First-principles data

Compound, Symmetry, System, Method, Remark, Formation enthalpy [eV per atom]
Bi2CdK4, "C2221, No. 20", -, r²SCAN+rVV10, -, -0.47
TcCs2Cl4F2, "C2/m, No. 12", -, r²SCAN+rVV10, -, -2.12
GaInCa2O5, "Cmc21, No. 36", -, DFT-r2SCAN, -, -2.55
HgPbSe2, "C2/m, No. 12", -, DFT-r2SCAN, -, -0.37
VK2Cs3F9, "C2/m, No. 12", -, r²SCAN+U, -, -3.06
InRhTi2, "P4/mmm, No. 123", -, DFT-r2SCAN, -, -0.52
ordered In1.5Al0.5NP, "Cm, No. 8", -, optB88-vdW, doubtful: it includes the strain energy of another functional's geometry, -0.22
Al2CuSe3Br, "Cm, No. 8", -, SevenNet-0 (machine-learned potential), -, -0.81
InPtPdLi2, "R3m, No. 160", -, DFT-r2SCAN, -, -0.56
CuNiSrSi, "R3m, No. 160", -, r²SCAN-L, -, -0.38
hematophanite-type Fe3Pb4O8Br, -, -, r²SCAN+U, -, -1.47
Hf2N2Se, "P63/mmc, No. 194", -, PET-OMat-S (machine-learned potential), -, -1.73
TcSn11Sr4O16, "Pm, No. 6", -, DFT-r2SCAN, -, -1.73
PtWGe, "P4/nmm, No. 129", -, DFT-r2SCAN, -, 0.04
Al2GaInN3P, "Imm2, No. 44", -, DFT-PBEsol, -, -0.55
In0.5Gd1.5O3, "Ia-3, No. 206", substitutionally disordered alloy, DFT-r2SCAN, -, -3.22